First-principles data

PBEsol gives ordered In0.5Ga0.5S [Ima2] a formation energy per atom of -0.54 eV atom⁻¹.
r²SCAN+rVV10 gives Mo4MnCoNiB7N7SeS7Cl6 [P-3] a formation energy per atom of -1.19 eV atom⁻¹.
PET-MAD-S 1.6 (machine-learned potential) predicts that ZnAl2Se4 [I-42m] has a formation energy per atom of -0.99 eV atom⁻¹.
r2SCAN predicts that Ir5Mg3B2 [P4/mbm] has a formation energy per atom of -0.48 eV atom⁻¹.
r2SCAN gives ZnCoMo [I4mm] a formation energy per atom of 0.05 eV atom⁻¹.
r2SCAN gives LuO [P-3m1] a formation energy per atom of -3.11 eV atom⁻¹.
rev-vdW-DF2 gives Nb2Cs2TeSSe4 [P1] a formation energy per atom of -0.92 eV atom⁻¹.
PBEsol predicts that GaInCu2Te4 [I-42m] has a formation energy per atom of -0.22 eV atom⁻¹.
MS-PBEl gives Sc4PtInAlGa [R3m] (remark: doubtful: it includes the strain energy of another functional's geometry) a formation energy per atom of -0.69 eV atom⁻¹.
r2SCAN gives RuLaSi3 [I4mm] a formation energy per atom of -0.73 eV atom⁻¹.
OFR2 gives CaC2-type LuC2 a formation energy per atom of -0.32 eV atom⁻¹. Measurements on it find a formation enthalpy of -117 kJ/mol (298 K).
r2SCAN predicts that KZnScS3 [Cmcm] has a formation energy per atom of -1.66 eV atom⁻¹.
r2SCAN predicts that GaScO3 [C2/m] has a formation energy per atom of -2.97 eV atom⁻¹.
r2SCAN gives K2Sc12Ge3S12 [C2/m] a formation energy per atom of -1.88 eV atom⁻¹.
SG4 predicts that SrCaHgAs2 [Cmc21] (remark: doubtful: it includes the strain energy of another functional's geometry) has a formation energy per atom of -0.89 eV atom⁻¹.
N12 gives B3PAsSb [P3m1] a formation energy per atom of 0.04 eV atom⁻¹.